Computed values

According to DFT (r2SCAN), orthorhombic TlMoO$_{2}$(PO$_{4}$) (#70) has a phonon entropy at 50 K of 36.9 J/(mol K), a phonon entropy at 100 K of 80.1 J/(mol K), a phonon entropy at 200 K of 153.0 J/(mol K), a phonon entropy at 298 K of 210.6 J/(mol K), a phonon entropy at 600 K of 335.7 J/(mol K) and a phonon entropy at 1000 K of 441.0 J/(mol K).

According to r²SCAN+rVV10, orthorhombic Y$_{5}$SiBi$_{2}$ (#62) has a convex hull distance ΔE$_{hull}$ of 0.0 meV atom⁻¹, a cohesion energy of 4.84 eV/atom, a DOS at the Fermi level of 0.70 per eV per atom, a γ$_{band}$ of 13.20 mJ/(mol K²), a crystal density of 6.66 g cm⁻³ and a heat of formation with spin-orbit effects included of -0.870 eV/atom.